DFT results

| crystal | space group | functional | lightness in the CIE L*a*b* color space | a* (CIELAB colour) | CIELAB b* | C*<sub>ab</sub> |
|---|---|---|---|---|---|---|
| Pd<sub>6</sub>AgGa | P4/mmm | DFT (r2SCAN) | 83 | 0.00 | 4 | 4 |